Compound & Space group & Method & Remark & Result \\
\hline
TiVB$_2$ & Amm2, orthorhombic & DFT (r2SCAN) & - & unit cell volume (Z = 2) 77.84 Å³ \\
Ni2CuSi2 & P21/m & DFT (r2SCAN) & - & unit cell volume 115.2 Å³; number of formula units Z 2 \\
Au$_4$Si & I$\bar{4}$2m, tetragonal & DFT (r2SCAN) & - & unit cell volume (Z = 2) 180.7 Å³ \\
Mn$_5$C$_3$ & I4/mcm, tetragonal & DFT (r2SCAN) & doubtful: a missing or small moment may come from starting with too little spin, or none & unit cell volume (32 atoms) 258.8 Å³; volume per atom 8.088 Å³ \\
Y$_4$SeO$_2$ & R$\bar{3}$m, rhombohedral & hybrid DFT (HSE06) & - & unit cell volume (hexagonal axes, 21 atoms) 408.8 Å³ \\
ordered Ga$_{0.75}$In$_{0.25}$N & Cm, monoclinic & DFT (r2SCAN) & - & unit cell volume (32 atoms) 397.8 Å³ \\
Li$_2$GeO$_3$ & Cc, monoclinic & DFT (r2SCAN) & - & unit cell volume (Z = 4) 252.7 Å³; volume per atom 10.53 Å³ \\
Ta$_2$SeS$_4$ & C2/m, monoclinic & vdW-DF-cx & - & unit cell volume (14 atoms) 277.1 Å³ \\